Simulation summary

When Au3 Sr2 Zn5 (#115) is calculated with r2SCAN, the interband ε2 (3 eV) is 6.1 and the interband ε2 (5 eV) is 5.7.
When Al3 Ni2 Pt1 (#123) is calculated with r2SCAN, the interband ε2 (3 eV) is 11 and the interband ε2 (5 eV) is 7.8.
We ran r2SCAN on NiSbP (P213) and found that its interband ε2 (3 eV) is 25 and its interband ε2 (5 eV) is 8.6.
We ran r2SCAN on Al1 Au2 Ba2 (#12) and found that its interband ε2 (3 eV) is 5.3 and its interband ε2 (5 eV) is 5.8.